First-principles data

InIrSe3 (C2/m) | r2SCAN shifted to the HSE06 gap | n(589 nm) at 48° from c 4.10 | refractive index for 589 nm light polarised at an angle of 24° to the a-axis 4.42 | refractive index along the b axis at 589 nm 4.79
C$_{9}$H$_{21}$Bi (Pc, monoclinic) | r2SCAN+rVV10 shifted to the HSE06 gap | refractive index along the b axis at 589 nm 1.77 | refractive index for 589 nm light polarised at an angle of 7° to the a-axis 1.79 | refractive index (589 nm, nearly ⊥ ab plane) 1.80
K2U3Te4O18 (P-1) | r2SCAN shifted to the HSE06 gap | n(589 nm) at 15° from c 1.95 | refractive index at 589 nm normal to the ac plane 2.06 | refractive index for 589 nm light polarised at an angle of 6° to the a-axis 2.11
Y$_{2}$Te$_{3}$ (diyttrium tritelluride) (C2/m, monoclinic) | r2SCAN+rVV10 shifted to the HSE06 gap | n(589 nm) at 13° from c 3.48 | refractive index along the b axis at 589 nm 3.55 | refractive index for 589 nm light polarised at an angle of 33° to the a-axis 3.62
La$_{4}$Rh$_{4}$O$_{11}$ (Pm, monoclinic) | r2SCAN shifted to the HSE06 gap | refractive index along the b axis at 589 nm 2.23 | n(589 nm) at 36° from c 3.18 | refractive index for 589 nm light polarised at an angle of 36° to the a-axis 3.31
La$_{3}$FeWO$_{6}$S$_{3}$ (P6$_{3}$/m, hexagonal) | r2SCAN shifted to the HSE06 gap | n$_{⊥c}$ (λ = 589 nm) 2.85 | refractive index at 589 nm for light polarized along c 4.96
C$_{10}$H$_{9}$ClCuN$_{2}$O$_{5}$ (C2/m, monoclinic) | r2SCAN+rVV10 shifted to the HSE06 gap | refractive index for 589 nm light polarised at an angle of 9° to the a-axis 1.55 | refractive index along the b axis at 589 nm 1.86 | refractive index (589 nm, nearly ⊥ ab plane) 1.99
hilgardite-type Ba$_{2}$B$_{5}$O$_{9}$Cl | r2SCAN shifted to the HSE06 gap | refractive index for 589 nm light polarised parallel to the a-axis 1.66 | refractive index along the b axis at 589 nm 1.65 | refractive index at 589 nm for light polarized along c 1.66
HfSnGe$_{2}$O$_{7}$ (C2, monoclinic) | r2SCAN shifted to the HSE06 gap | n(589 nm, E ⊥ ab) 2.02 | refractive index along the b axis at 589 nm 2.04 | refractive index for 589 nm light polarised parallel to the a-axis 2.07
TlPbBr$_{2}$Cl (Cmcm, orthorhombic) | r2SCAN shifted to the HSE06 gap + SOC | refractive index for 589 nm light polarised parallel to the a-axis 2.49 | refractive index along the b axis at 589 nm 2.40 | refractive index at 589 nm for light polarized along c 2.31
C$_{18}$H$_{16}$Cl$_{2}$ (P$\bar{1}$, triclinic) | r2SCAN+rVV10 shifted to the HSE06 gap | n(589 nm) at 46° from c 1.70 | principal refractive index at 589 nm (34° from b) 1.85 | n(589 nm) at 58° from c 2.11
Sr$_{2}$ClF$_{3}$ (P$\bar{3}$m1, trigonal) | r2SCAN shifted to the HSE06 gap | n$_{⊥c}$ (λ = 589 nm) 1.62 | refractive index at 589 nm for light polarized along c 1.60
Rb$_{3}$NaRu$_{2}$O$_{8}$ (P$\bar{3}$m1, trigonal) | r2SCAN shifted to the HSE06 gap | n$_{⊥c}$ (λ = 589 nm) 1.95 | refractive index at 589 nm for light polarized along c 2.01
KBa$_{2}$PaO$_{5}$ (Immm, orthorhombic) | r2SCAN shifted to the HSE06 gap | refractive index for 589 nm light polarised parallel to the a-axis 1.86 | refractive index along the b axis at 589 nm 1.86 | refractive index at 589 nm for light polarized along c 1.93
Li$_{2}$Ce$_{2}$O$_{2}$TeSe (P4mm, tetragonal) | r2SCAN shifted to the HSE06 gap | n$_{⊥c}$ (λ = 589 nm) 2.28 | refractive index at 589 nm for light polarized along c 2.23
Sb(SO$_{4}$)F$_{3}$ (P2$_{1}$2$_{1}$2$_{1}$, orthorhombic) | r2SCAN+rVV10 shifted to the HSE06 gap | refractive index for 589 nm light polarised parallel to the a-axis 1.61 | refractive index along the b axis at 589 nm 1.60 | refractive index at 589 nm for light polarized along c 1.60
K2VOF5 (Cm) | r2SCAN shifted to the HSE06 gap | n(589 nm) at 34° from c 1.52 | refractive index along the b axis at 589 nm 1.53 | refractive index for 589 nm light polarised at an angle of 34° to the a-axis 1.70
TlGeSbO$_{6}$ (P$\bar{3}$1c, trigonal) | r2SCAN shifted to the HSE06 gap | n$_{⊥c}$ (λ = 589 nm) 2.17 | refractive index at 589 nm for light polarized along c 2.20
Dy$_{3}$NSe$_{3}$ (Pnma, orthorhombic) | r2SCAN shifted to the HSE06 gap | refractive index for 589 nm light polarised parallel to the a-axis 2.90 | refractive index along the b axis at 589 nm 2.91 | refractive index at 589 nm for light polarized along c 2.86
Na$_{3}$MnRh$_{3}$S$_{8}$ (R$\bar{3}$m, rhombohedral) | r2SCAN shifted to the HSE06 gap | n$_{⊥c}$ (λ = 589 nm) 4.11 | refractive index at 589 nm for light polarized along c 2.83
NaAg2AlF8 (C2/m) | r2SCAN shifted to the HSE06 gap | refractive index for 589 nm light polarised at an angle of 31° to the a-axis 1.51 | principal refractive index at 589 nm (7° from b) 1.72 | n(589 nm) at 37° from c 1.78
NaAg$_{2}$LuF$_{8}$ (I422, tetragonal) | r2SCAN shifted to the HSE06 gap | n$_{⊥c}$ (λ = 589 nm) 1.67 | refractive index at 589 nm for light polarized along c 1.85
Rb2Au2PaTe4 (C2/m) | r2SCAN+rVV10 shifted to the HSE06 gap | n(589 nm) at 34° from c 2.73 | refractive index along the b axis at 589 nm 3.10 | refractive index for 589 nm light polarised at an angle of 12° to the a-axis 3.16
AcSbS$_{3}$ (P2$_{1}$/m, monoclinic) | r2SCAN+rVV10 shifted to the HSE06 gap | n(589 nm) at 3° from c 2.71 | refractive index along the b axis at 589 nm 2.87 | refractive index at 589 nm nearly normal to the bc plane 3.12